[HSE06] rutile SnO2 (P42/mnm) (remark: with a line 92% as strong at 462 cm⁻¹): frequency of the most intense IR-active phonon with the HSE06 hybrid functional = 598 1/cm
[HSE06] Li₃MgUO₄N (Cm, no. 8): frequency of the most intense IR-active phonon with the HSE06 hybrid functional = 552 1/cm, maximum IR mode intensity calculated with HSE06 = 4213 km/mol per formula unit, volume-normalized sum of all IR mode intensities calculated with HSE06 = 109.61 km/mol per Å³, fraction of the total IR intensity in the strongest line (HSE06) = 38 %, highest Γ-point phonon frequency without LO–TO splitting (HSE06) = 701 1/cm